DFT results

Crystal, Space group, System, Theory, Remark, Result, expt.
monoclinic calcium zinc arsenide (CaZnAs), C2/m, -, GGA-PBEsol, -, ΔEf -0.76 eV per atom, -
tetragonal fluorine, I4/m, -, r2SCAN+D3(BJ), doubtful: two programs disagree under rev-vdW-DF2, mean atomic volume 14.4 Å^3/atom, -
orthorhombic Cu2FeGeS4, Pmn2_1, -, r²SCAN, -, Néel transition temperature 21 K; magnetic transition temperature (MFA) 31 K; ΘCW -41 K; magnon bandwidth 5.1 meV; maximum magnon propagation speed 3.4 km/s, "CuFe0.5Ge0.5S2 (alloy, briartite, I-42m): Néel temperature = 12.3 K (Mössbauer spectroscopy)"
tetragonal La-Sc-Pt compound LaSc2Pt2, I4/mmm, -, r²SCAN, -, wavelength of the reflectance dip 390 nm; reflectivity at the dip wavelength 32 %, -
cubic lithium aluminum germanide (LiAlGe), F-43m, point defect Vac_{Ge}, r2SCAN with HSE06 band edges, further charges may be stable, unpaired-spin count for q = +1 1, -
monoclinic barium indium arsenide (BaIn2As2), P2/m, "temperature: 600, carriers: electrons, doping: 19", r²SCAN, -, "AMSET electron mobility along the second-best axis at 600 K 249 cm2/V·s; relative contribution of polar optical phonons to electron scattering in the pure crystal at 600 K 97 %; polar optical phonon scattering rate of electrons in the pure crystal at 600 K 58.3 per ps; AMSET carrier mobility at an n-type doping level of 10¹⁹ cm⁻³ and T = 600 K 141 cm2/V·s; σ (AMSET, ne = 10¹⁹ cm⁻³, T = 600 K) 226 S/cm; maximum n-type power factor along the best axis at 600 K (AMSET) 8.9 μW/(cm K²)", -
tetragonal Na2CuSiS4, I-4, -, r2SCAN shifted to the HSE06 gap, -, theoretical optical absorption onset relative to Eg 0.35 eV; direct optical absorption onset E_onset at 10 μm⁻¹ 1.89 eV; coefficient of direct absorption for 589 nm light 33 per μm; ideal PCE at 0.5 μm absorber thickness (direct transitions only) 20.2 %, -
BeCd3Se2Te2, Pmm2, on the lattice of BeMg3Se2Te2, GGA-PBEsol, -, theoretical bandgap 0.71 eV, -
tetragonal silver cadmium aluminum oxide (AgCd2AlO4), I-42m, -, r²SCAN, -, ΔEf -1.63 eV per atom, -
Ba3Sc2TaO9, P-3m1, "neutral Ba-on-Sc antisite, 30-atom cell", HSE, -, mean density of states in a window of roughly ±0.4 eV centred on EF 0.234 states/eV per atom, -
orthorhombic barium titanate, Amm2, -, HSE, -, theoretical smallest direct gap 4.189 eV, "BaTiO3 (P4mm): smallest direct gap = 3.05 eV (298 K, optical absorption)"
triclinic C2H10Ga2Ge4N2O12, P-1, -, r2SCAN+rVV10, -, hole effective mass along a direction 8° from [111] 7.4 m_e; hole effective mass at 11° from the b axis 12 m_e; hole effective mass along a direction 4° from [10−1] 40 m_e, -